Computed values

With r²SCAN with spin-orbit coupling, we obtain for CaGe2S2 (space group R-3m) an E_inv (r2SCAN, negative for inverted bands) of -0.19 eV.
Calculations on YMg10Ag2 (space group Fmmm, orthorhombic) with r²SCAN yield a wavelength of the dip in reflectivity of 650 nm and a minimum reflectance of the dip of 69 %.
Calculations on Nb2CTeSe (space group P3m1) with r²SCAN+rVV10 yield a number of electrons in occupied 4d states per Nb atom of 4.1, a number of electrons in occupied 2p states per C atom of 3.2, a DOS-weighted average of E − E_F over occupied C 2p states of -4.44 eV, a number of electrons in occupied 5s states per Te atom of 1.8, a DOS-weighted average of E − E_F over occupied Te 5s states of -11.50 eV and a number of electrons in occupied 5p states per Te atom of 4.1.
Calculations on WPt6Cu5 (space group Cmmm, orthorhombic) with r²SCAN yield an average net Bader charge per W atom of 1.42 e, an average net Bader charge per Pt atom of -0.53 e and an average net Bader charge per Cu atom of 0.35 e.
With r²SCAN, we obtain for Na3UNp2N6 (space group C2/m, monoclinic) a ⟨V_Bader⟩(Na) of 9.1 Å³, a ⟨V_Bader⟩(U) of 15.9 Å³, a ⟨V_Bader⟩(Np) of 17.2 Å³ and a ⟨V_Bader⟩(N) of 16.9 Å³.
With r²SCAN+rVV10, we obtain for Sc4Bi2AsTe (space group P2/m, monoclinic) a Re ε_r at 633 nm wavelength of 8.6 and an imaginary part of the dielectric function at 633 nm of 11.
With r²SCAN, we obtain for Ag7S2F2 (space group C2/m, monoclinic) a cell volume per atom of 17 Å³/atom.
Calculations on Y3Ni3Ir (space group Cmcm, orthorhombic) with r²SCAN yield a reflectivity at 450 nm of 56 %, a reflectivity at 550 nm of 57 %, a reflectivity at 633 nm of 57 % and a reflectivity at 650 nm of 57 %.